First-principles data

Experiment gives ThSiO4 (P21/c) a density of 7.1 g/cm³ (huttonite (monazite type), single crystal, natural mineral, specific gravity) and a formation enthalpy of -2110.8 kJ/mol (huttonite, 298.15 K). According to DFT-r2SCAN, huttonite (thorium silicate) has an energy above the ground-state hull of 13 meV/atom, an E$_{coh}$ of 7.28 eV per atom, a volumetric mass density of 7.21 g/cc and an energy of formation including the spin-orbit interaction of -3.614 eV per atom.
According to DFT-r2SCAN, the lithium ruthenium oxide LiRu$_{3}$O$_{8}$ [P2$_{1}$/c] has an energy above the ground-state hull of 0.0 meV/atom, an E$_{coh}$ of 4.83 eV per atom and a volumetric mass density of 5.75 g/cc.
According to DFT-r2SCAN, K2Cd(TeO3)2 [R-3m] has an energy above the ground-state hull of 18 meV/atom, an E$_{coh}$ of 3.65 eV per atom, a volumetric mass density of 4.57 g/cc and an energy of formation including the spin-orbit interaction of -1.429 eV per atom.
According to DFT-r2SCAN, the titanium ruthenium telluride TiRuTe [F$\bar{4}$3m] has an energy above the ground-state hull of 40 meV/atom, an E$_{coh}$ of 5.10 eV per atom, a volumetric mass density of 8.08 g/cc and an energy of formation including the spin-orbit interaction of -0.674 eV per atom.
At the r²SCAN+U level, MnSe$_{3}$O$_{9}$ [Cc] shows an energy above the ground-state hull of 116 meV/atom and a volumetric mass density of 3.53 g/cc.
At the DFT-r2SCAN level, LiMg4Ru2H13 [P63/mmc] shows an energy above the ground-state hull of 0.0 meV/atom, an E$_{coh}$ of 2.98 eV per atom and a volumetric mass density of 3.07 g/cc.
According to r²SCAN+rVV10, Ca$_{2}$SBr$_{2}$ [R$\bar{3}$m] has an energy above the ground-state hull of 9 meV/atom, an E$_{coh}$ of 4.46 eV per atom and a volumetric mass density of 3.22 g/cc.
According to DFT-r2SCAN, Ba3ZrTi2O9 [P-3m1] has an energy above the ground-state hull of 6 meV/atom, an E$_{coh}$ of 6.58 eV per atom and a volumetric mass density of 6.14 g/cc.